La2ZnSb4 (space group P-4m2, No. 115)
functional: GGA-PBEsol
unit cell volume (Z = 1): 192.9 Å³
volume per atom: 27.55 Å³

AgCuCl2 (space group R-3m, No. 166)
functional: PET-OMat-S (machine-learned potential)
unit cell volume (hexagonal axes): 229.5 Å³
number of formula units Z: 3

LaYNi4 (space group F-43m)
functional: GGA-PBEsol
volume of the unit cell: 366.2 Å³
number of atoms in the cell: 24
volume per atom: 15.26 Å³

SnGe (space group P63mc)
functional: r²SCAN
unit cell volume: 230.0 Å³
number of formula units Z: 4
volume per atom: 28.75 Å³

YAlCl6 (space group P312)
functional: r2SCAN+rVV10
cell volume V (8 atoms): 210.2 Å³

Sr4CuAg3Zn2 (space group Cm, No. 8)
functional: PET-OMat-S (machine-learned potential)
unit cell volume (20 atoms): 551.7 Å³

CuAgGa2Se4 (space group I-4, No. 82)
functional: GGA-PBE
volume of the conventional unit cell: 388.8 Å³
number of formula units Z: 2
volume per atom: 24.30 Å³

Li6CSe (space group R-3m)
functional: GGA-PBEsol
cell volume V (hexagonal axes): 277.1 Å³
number of formula units Z: 3

GaAlO3 (space group R32, No. 155)
functional: HSE
conventional cell volume (hexagonal axes, Z = 6): 271.2 Å³
volume per atom: 9.040 Å³

CaLa2Ni (space group Cmcm, No. 63)
functional: r²SCAN
cell volume V: 484.0 Å³
number of atoms in the cell: 16
volume per atom: 30.25 Å³

In7P4Sb3 (space group R3m, No. 160)
functional: r²SCAN
unit-cell volume (hexagonal axes, Z = 3): 1245 Å³
volume per atom: 29.64 Å³

Ga2Al2P3Sb (space group P3m1, No. 156)
functional: GFN1-xTB (tight binding)
unit-cell volume: 184.1 Å³
number of formula units Z: 1

SrSnHf2O6 (space group P4/mmm, No. 123)
functional: PBE+U
unit-cell volume (Z = 1): 141.7 Å³
volume per atom: 14.17 Å³

Rh3Al (space group Pm-3m, No. 221)
functional: MS0
unit-cell volume: 54.19 Å³
number of formula units Z: 1
volume per atom: 13.55 Å³

LiAgInTaTe4 (space group P222)
functional: r²SCAN
unit cell volume (Z = 1): 273.2 Å³

HfPtSe2Te2 (space group Pm, No. 6)
functional: PBE+D3(BJ)
unit cell volume (6 atoms): 146.4 Å³

SO (space group P2_12_12_1, No. 19)
functional: r2SCAN+rVV10
unit cell volume: 1223 Å³
number of atoms in the cell: 64
volume per atom: 19.11 Å³

VNi (space group Pmma, No. 51)
functional: GGA-PBEsol
conventional cell volume (Z = 6): 137.2 Å³

K2CuAuI4 (space group Fmm2, No. 42)
functional: r2SCAN+rVV10
unit-cell volume: 1182 Å³
number of atoms in the cell: 32
volume per atom: 36.93 Å³

TiTaNbAl9 (space group Fmm2, No. 42)
functional: MACE-MPA-0 (machine-learned potential)
cell volume V: 739.6 Å³
number of formula units Z: 4

Ta2W2MoN5 (space group P3m1, No. 156)
functional: MS-PBEl
unit cell volume: 104.3 Å³
number of formula units Z: 1
volume per atom: 10.43 Å³

W3Mo2Ru (space group Amm2, No. 38)
functional: GGA-PBE
volume of the unit cell (12 atoms): 189.7 Å³
volume per atom: 15.80 Å³

Na3AsS4 (space group P-42_1c, No. 114)
functional: PET-OMat-S+D3(BJ) (machine-learned potential)
unit cell volume (16 atoms): 334.6 Å³

InGaAlAs3 (space group P3m1, No. 156)
functional: GGA-PBE
cell volume: 154.5 Å³
number of atoms in the cell: 6